First-principles data

crystal & symmetry & theory & result \\
\hline
monoclinic Nb$_{3}$BaO$_{7}$N & Cm & r2SCAN & elastic constant (C11) 145 GPa; elastic constant (C12) 98.7 GPa; elastic constant (C13) 84.1 GPa; elastic constant (C22) 263 GPa; elastic constant (C23) 96.8 GPa; elastic constant (C33) 160 GPa \\
triclinic C$_{26}$H$_{14}$F$_{4}$I$_{2}$N$_{6}$ & P$\bar{1}$ & r2SCAN+rVV10 & elastic constant (C24) 4.1 GPa; elastic constant (C25) 1.1 GPa; elastic constant (C26) 0.1 GPa; elastic constant (C34) 1.6 GPa; elastic constant (C35) -3.0 GPa; elastic constant (C36) -2.2 GPa \\
monoclinic Fe$_{3}$MnAs$_{4}$ & Pm & r2SCAN & elastic constant (C46) 4.6 GPa \\
orthorhombic Nb$_{2}$MnCaN$_{4}$ & Cmcm & r2SCAN & elastic constant (C44) 92.4 GPa; elastic constant (C55) 108 GPa; elastic constant (C66) 150 GPa \\
TbRhZn & Pnma & r2SCAN & elastic constant (C11) 154 GPa; elastic constant (C12) 93.4 GPa; elastic constant (C13) 73.9 GPa; elastic constant (C22) 134 GPa; elastic constant (C23) 104 GPa; elastic constant (C33) 164 GPa \\
monoclinic La$_{4}$SbAsTe$_{2}$ & P2/m & r2SCAN+rVV10 & elastic constant (C44) 51.9 GPa; elastic constant (C55) 51.2 GPa; elastic constant (C66) 36.6 GPa; elastic constant (C15) -22.5 GPa; elastic constant (C25) 22.8 GPa; elastic constant (C35) 0.0 GPa \\
olivine-type YNaGeO$_{4}$ & - & r2SCAN & elastic constant (C11) 166 GPa; elastic constant (C12) 63.5 GPa; elastic constant (C13) 69.5 GPa; elastic constant (C22) 154 GPa; elastic constant (C23) 57.9 GPa; elastic constant (C33) 164 GPa \\
C13H23N3O3 & P1 & r2SCAN+rVV10 & elastic constant (C24) 1.0 GPa; elastic constant (C25) -0.5 GPa; elastic constant (C26) -0.5 GPa; elastic constant (C34) -0.4 GPa; elastic constant (C35) 1.1 GPa; elastic constant (C36) -0.5 GPa \\
Rb2MoO4 & C2/m & r2SCAN & elastic constant (C11) 53.5 GPa; elastic constant (C12) 20.7 GPa; elastic constant (C13) 17.7 GPa; elastic constant (C22) 44.5 GPa; elastic constant (C23) 12.7 GPa; elastic constant (C33) 63.8 GPa \\
monoclinic Sb$_{4}$As$_{2}$Se$_{3}$ & C2/m & r2SCAN+rVV10 & elastic constant (C46) -0.9 GPa \\
orthorhombic VMg$_{2}$N$_{3}$ & Cmc2$_{1}$ & r2SCAN & elastic constant (C44) 79.4 GPa; elastic constant (C55) 79.5 GPa; elastic constant (C66) 57.5 GPa \\
orthorhombic Pd$_{3}$Zr$_{2}$ & Cmcm & r2SCAN & elastic constant (C11) 240 GPa; elastic constant (C12) 111 GPa; elastic constant (C13) 100 GPa; elastic constant (C22) 238 GPa; elastic constant (C23) 118 GPa; elastic constant (C33) 228 GPa \\